[GGA-PBEsol] NbMnIrAl (F-43m): polycrystalline Poisson's ratio ν (Hill average) = 0.295, longitudinal acoustic velocity (polycrystalline average) = 6.035 km s⁻¹, polycrystalline transverse sound velocity = 3.254 km s⁻¹, θD^el = 449.9 K
[r²SCAN] UIrPt4 (F-43m): nearest-neighbour Pt–Pt distance = 2.62 Å, minimum iridium–platinum bond distance d_min = 3.08 Å, minimum uranium–platinum bond distance d_min = 3.09 Å
[r²SCAN] tetragonal Cr2 Fe1 N1 Zn1 (#123): average interband contribution to Im(ε) in the 800–2500 nm range = 22
[r²SCAN+rVV10] rhombohedral P2 S8 Sr3 (#167): phonon cutoff frequency = 587 cm^-1, highest zone-center longitudinal optical phonon frequency = 587 cm^-1, average phonon frequency = 235 cm^-1, ΘD from the first moment of the phonon DOS = 451 K, widest gap in the phonon density of states = 121 cm^-1, zero-point vibrational energy (ZPVE) = 43.7 meV/atom
[r²SCAN+rVV10] orthorhombic Cd1 Cu2 Ge1 S2 Te2 (#42): rigidity modulus = 24 GPa, Young's modulus = 64 GPa
[r²SCAN] monoclinic Cr2 Mn1 Na2 Se6 (#12): Cr a-axis RMS displacement at 298 K = 0.080 Å, r.m.s. amplitude of vibration of chromium parallel to the b axis at 298 K = 0.081 Å, Cr c-axis RMS displacement at 298 K = 0.110 Å, Se a-axis RMS displacement at 298 K = 0.091 Å, r.m.s. amplitude of vibration of selenium parallel to the b axis at 298 K = 0.091 Å, Se c-axis RMS displacement at 298 K = 0.108 Å
[r²SCAN+rVV10] orthorhombic O4 Pb1 Sr2 (#55), (001) surface plane: γ_surf = 1.15 J/m²
[r²SCAN] cubic Li1 Pd6 Pt1 (#225): ρ_calc = 11.95 g/cm3, energy relative to competing phases = -8 meV/atom, cohesive energy (E_coh) = 4.18 eV atom⁻¹, electronic density of states at the Fermi level N(EF) = 1.33 per eV per atom
[r²SCAN+rVV10] Bi2Se2S (R-3m): average partial charge on bismuth by Bader partitioning = 1.17 e, average partial charge on selenium by Bader partitioning = -0.66 e, average partial charge on sulfur by Bader partitioning = -1.02 e
[r²SCAN+rVV10 shifted to the HSE06 gap] C9H5ClN2O2 (P-1): n (λ = 589 nm, E at 10° to b) = 1.57, index of refraction at 589 nm along a principal axis tilted 11° from a = 1.98, refractive index approximately perpendicular to (001) at a wavelength of 589 nm = 2.35
[r²SCAN+D3(BJ)] W5S7Se3 (Cm), sheet, 1 layer: cleavage energy Ecl = 0.45 J/m²
[r²SCAN shifted to the HSE06 gap] triclinic Ag4 F7 Na1 (#1): principal refractive index at 589 nm (axis inclined 32° to c) = 2.82, n (λ = 589 nm, E at 48° to b) = 1.86, index of refraction at 589 nm along a principal axis tilted 37° from a = 3.52
[r²SCAN] a-Zr-Co (35 at.% Co, balance Zr) (remark: a learned potential made the glass): phonon heat capacity Cv(100 K) in the harmonic approximation = 0.219 J/g·K, phonon heat capacity Cv(150 K) in the harmonic approximation = 0.264 J/g·K, phonon heat capacity Cv(200 K) in the harmonic approximation = 0.283 J/g·K, phonon heat capacity Cv(250 K) in the harmonic approximation = 0.293 J/g·K, phonon heat capacity Cv(300 K) in the harmonic approximation = 0.299 J/g·K, phonon heat capacity Cv(400 K) in the harmonic approximation = 0.304 J/g·K
[r²SCAN+U] cubic Ba2 Ni1 O6 Os1 (#225): d ln μ/d ln V of the magnetic moment μ = 0.01, B = 145 GPa
[r²SCAN] orthorhombic Pd2 Si1 Zn1 (#63): L* = 80, a* value = -2, CIE 1976 b* coordinate = 5, C* = 6
[r²SCAN] trigonal C1 Hf4 N1 (#164) (remark: the magnetic order is undecided): net magnetic moment μ = 0.09 Bohr magnetons per atom
[r²SCAN] tetragonal Al1 Cu8 (#139): 400–700 nm absorption cross section per volume of a sphere in water in the small-particle limit = 30 μm²/μm³, 700–1350 nm absorption cross section per volume of a sphere in water in the small-particle limit = 0.93 μm²/μm³
[r²SCAN+U+rVV10] monoclinic Bi1 Cl6 Co1 Rb1 (#5): theoretical smallest valence-to-conduction band separation at the same k-point = 3.15 eV, theoretical energy gap including spin-orbit interaction = 2.99 eV
[r²SCAN] tetragonal Ag1 N1 Ti2 Zr1 (#123): reflectivity (450 nm) = 54 %, reflectivity (550 nm) = 49 %, reflectivity (633 nm) = 53 %, reflectivity (650 nm) = 53 %
[r²SCAN+rVV10] orthorhombic Mg(N₃)₂·6H₂O (#69): b-axis hole effective mass = 4.0 m₀, mh* along a = 4.5 m₀
[r²SCAN+rVV10] P4₂/mnm tantalum dioxide (110) on top of Pnma Sr₃SiO(010): minimum distance across the interface d_min = 1.90 Å
[r²SCAN] monoclinic Ge2 O6 Ti1 (#15): energy above the convex hull = 51 meV/atom, cohesive energy (E_coh) = 5.55 eV atom⁻¹, ρ_calc = 4.15 g/cm3
[HSE] rock-salt ScBi: theoretical energy gap including spin-orbit interaction = 0.00 eV
[r²SCAN] tetragonal B18 Ba2 La1 (#123): elastic tensor component C11 = 435 GPa, elastic tensor component C12 = 25.6 GPa, elastic tensor component C13 = 25.1 GPa, elastic tensor component C33 = 430 GPa, elastic tensor component C44 = 110 GPa, elastic tensor component C66 = 112 GPa
[PET-OMAD-S (machine-learned potential)] orthorhombic Hf1 O4 Sn1 (#47): lowest zone-center optical phonon frequency (negative if imaginary) = 36.57 cm^-1
[a learned potential, harmonic, on a structure that the potential relaxed and DFT didn't] rhombohedral Be17 Ru2 (#166): frequency of the softest zone-centre optic mode with a machine-learning interatomic potential (negative when imaginary) = 128 cm^-1, highest zone-centre mode wavenumber from an ML force field neglecting LO/TO splitting = 870 cm^-1, lowest phonon frequency at cell-doubling wavevectors from a machine-learning potential (negative if imaginary) = 123 cm^-1, imaginary soft-mode frequency from an ML potential (most negative value, 0 if none) = 0 cm^-1, MLIP maximum phonon frequency = 884 cm^-1, average vibrational frequency calculated with a machine-learned force field = 492 cm^-1
[GGA-PBEsol] WTaRh6 (P-6m2): lowest zone-center optical phonon frequency (negative if imaginary) = 107.9 cm^-1, basal-plane resistivity due to electron-phonon scattering at 300 K = 14.02 uOhm cm, phonon-limited resistivity along the c axis at 300 K = 12.05 uOhm cm, electron-phonon interaction constant lambda = 0.282, 300 K electron mean free path = 10.06 nm
[r²SCAN] tetragonal Nb1 Ni1 Zn2 (#123): net magnetic moment μ = 0.03 Bohr magnetons per atom
[r²SCAN+rVV10] monoclinic Se6 Sr5 Y1 (#12): real relative permittivity (n² − k²) at 633 nm = 3.6, absorptive part ε2 of the complex permittivity for 633 nm light = 0.34
[r²SCAN with HSE06 band edges] chalcopyrite ZnSiAs₂, Hᵢ: E(+/−) - E_VBM = 0.79 eV, E_CBM - E(+/−) = 0.98 eV
[CHGNet 0.3.0 (machine-learned potential)] orthorhombic Cu2 In1 (#63): lowest zone-center optical phonon frequency (negative if imaginary) = 36.96 cm^-1
[r²SCAN] rhombohedral B6 Ba7 Nb1 O18 (#148): elastic tensor component C11 = 92.8 GPa, elastic tensor component C12 = 34.8 GPa, elastic tensor component C13 = 51.2 GPa, elastic tensor component C33 = 133 GPa, elastic tensor component C44 = 29.7 GPa, elastic tensor component C14 = -2.7 GPa